First-principles data

[hybrid DFT (HSE06)] orthorhombic antimony selenobromide in Pnma: net magnetic moment = 0.0 μB per atom
[DFT (r2SCAN)] tetragonal Mn6Ru2Pt in I4/mmm: net magnetic moment = 0.0 μB per atom
[r2SCAN+U] rhombohedral AlVO3 in R-3: net magnetic moment = 0.0 μB per atom
[DFT (r2SCAN)] monoclinic Na5LiBi3 in C2: net magnetic moment = 0.0 μB per atom
[DFT (PBE)] cubic Sc4Rh7Ge6 in Im-3m: net magnetic moment = 0.0 μB per atom
[DFT (r2SCAN)] orthorhombic KPt3(CN)7 in C2221: net magnetic moment = 0.0 μB per atom
[r2SCAN+rVV10] hexagonal yttrium monotelluride in P-6m2: net magnetic moment = 0.4 μB per atom
[DFT (PBE)] RbBS3 in P21/c: net magnetic moment = 0.0 μB per atom
[HSEsol] Na4InBr5 in I4/m: net magnetic moment = 0.0 μB per atom
[r2SCAN+rVV10] SrZnOSe in R3m: net magnetic moment = 0.0 μB per atom
[DFT (r2SCAN)] orthorhombic rubidium tungstate in Fddd: net magnetic moment = 0.0 μB per atom
[hybrid DFT (HSE06)] cubic lithium orthosilicate in P-43m: net magnetic moment = 0.0 μB per atom
[r2SCAN+rVV10] rhombohedral KSn2SbTe4 in R-3m: net magnetic moment = 0.0 μB per atom
[r2SCAN+rVV10] Sn2(BF4)F3 in Cc: net magnetic moment = 0.0 μB per atom
[HSE06+D3] monoclinic lithium tetraiodogallate in P21/c: net magnetic moment = 0.0 μB per atom
[r2SCAN+rVV10] rhombohedral LiMo2S4F in R-3m: net magnetic moment = 0.0 μB per atom